Computed values

PuTh3O8 (No. 166) / DFT (r2SCAN) / enthalpy of formation: -4.03 eV per atom
ordered Hf0.5Zr0.5O2 (No. 7), scandium-scandium pair (Sc_Hf–Sc_Hf), ordered alloy structure / PBE0 (remark: the host may rearrange around Sc_Hf–Sc_Hf(+1)) / trap level E_t − E_v (0/+): 0.90 eV
Fe15Mn39GeB (No. 1) / DFT (r2SCAN) / enthalpy of formation: 0.09 eV per atom
In2AuPd (No. 123), at 10 gigapascals / DFT (LDA) / DOS near E_F (about ±0.2 eV): 0.232 states/eV per atom / average band velocity magnitude at E_F: 11.69 10⁵ m/s